1. trigonal La<sub>10</sub>ZnAgPb<sub>6</sub> (space group P-31m): LDA density of states within about 0.4 eV of the Fermi level 1.138 states/eV per atom
2. CsRbRuO4 (space group P21/m): HSE06 computed band gap 2.71 eV
3. K2GeSe3 (space group P21/c): r²SCAN+rVV10, without spin-orbit coupling, averaged at 300 K, over all directions mean hole mass 1.83 mₑ
4. wurtzite GaN (space group P63mc), O on N's site next to Zn on Ga's site: HSE06 net spin moment (charge 0) 0 μB
5. trigonal ordered In<sub>0.25</sub>Al<sub>0.75</sub>As<sub>0.25</sub>Sb<sub>0.75</sub> (space group P3m1): HSE06 computed smallest direct gap 0.919 eV
6. orthorhombic Ag<sub>5</sub>Se (space group Cmmm): r2SCAN bulk modulus 89 GPa
7. rhombohedral SrNiSi<sub>2</sub> (space group R-3m), antimony atom occupying a silicon lattice site, 1 in every 16 substituted: HSE06 substitution energy 0.31 eV
8. tetragonal KCoO<sub>2</sub> (space group I-42d): r²SCAN+U and HSE06 largest longitudinal e 1.09 C/m², largest longitudinal d 28.7 pC/N, largest shear d 129 pC/N, size of hydrostatic d 0.0 pC/N, largest longitudinal g 130 mV m/N, largest thickness coupling k2 5.7 %
9. ZrO2-type tin dioxide: r2SCAN formation energy -1.78 eV per atom; vs measured: SnO2 (tetragonal, P42/mnm): formation enthalpy -577.6 kJ/mol (298.15 K)
10. cubic NbPtCu<sub>4</sub> (space group F-43m), +1.6% (110) biaxial strain, out-of-plane dimension fixed: r2SCAN lowest optical phonon at the zone centre (negative if imaginary) 91.67 cm⁻¹
11. cubic spinel zinc indium sulfide, magnesium atom occupying an indium lattice site: r²SCAN with HSE06 band edges (remark: further charges may be stable) unpaired electrons (charge 0) 1, unpaired electrons (charge -1) 0.00
12. monoclinic Na<sub>3</sub>WF<sub>7</sub> (space group Cm): r²SCAN+U Curie temperature 0.38 K, mean field temperature 0.57 K, Curie Weiss temperature 0.57 K, magnon bandwidth 0.29 meV, spin wave stiffness 0.59 meV Å², exchange stiffness 0.00 pJ/m
13. NaSbO2 (space group C2/c): r2SCAN shear modulus 22 GPa, Young's modulus 55 GPa
14. CaCu5-type LaCu<sub>5</sub>: r2SCAN states at the Fermi level per eV per atom of its element (La 5d) 1.35, states at the Fermi level per eV per atom of its element (La 4f) 0.091, states at the Fermi level per eV per atom of its element (Cu 3d) 0.16
15. monoclinic Fe<sub>6</sub>O<sub>5</sub>F<sub>7</sub> (space group C2): r²SCAN+SOC magnetic anisotropy constant 0.37 MJ/m³, magnetic anisotropy energy 0.078 meV per magnetic atom
16. monoclinic CsSm(CO<sub>3</sub>)<sub>2</sub> (space group C2/c), oxygen vacancy, 8f (0.24, 0.47, 0.37): r²SCAN with HSE06 band edges (remark: further charges may be stable) zero phonon line (electron capture at charge +2) 3.25 eV, classical barrier to nonradiative capture (electron capture at charge +2) 0.06 eV